Computed values

Q: What does r²SCAN give for cubic Ti3Fe3N (Fd-3m)?
A: The volume of the conventional unit cell (112 atoms) is 1380 Å³.

Task: estimate the MACE-MPA-0 (machine-learned potential) result for tetragonal InAl4P4As (I-4).
Answer: volume of the conventional unit cell (20 atoms) 445.3 Å³

Task: estimate the HSE06 result for monoclinic AgBiO2 (C2/m).
Answer: volume of the conventional unit cell (16 atoms) 305.5 Å³

Task: estimate the GFN1-xTB (tight binding) result for hexagonal diamond tin (P6_3/mmc).
Answer: volume of the conventional unit cell 138.1 Å³ and number of atoms in the cell 4

Q: What does LDA give for orthorhombic Mn2FeGe3 (Cmmm)?
A: The volume of the conventional unit cell is 165.8 Å³, the number of atoms in the cell is 12 and the volume per atom is 13.81 Å³.

Task: estimate the r²SCAN result for hexagonal TaGe (P6_3/mmc).
Answer: volume of the conventional unit cell 87.46 Å³ and number of atoms in the cell 4

Task: estimate the HSE06 result for MgAl2SnAs4 (I-42m) (remark: doubtful: two programs disagree under PBEsol).
Answer: volume of the conventional unit cell 400.3 Å³, number of atoms in the cell 16 and volume per atom 25.02 Å³

Task: estimate the r²SCAN+rVV10 result for hexagonal GeSi3C4 (P6_3mc).
Answer: volume of the conventional unit cell 170.9 Å³, number of formula units Z 2 and volume per atom 10.68 Å³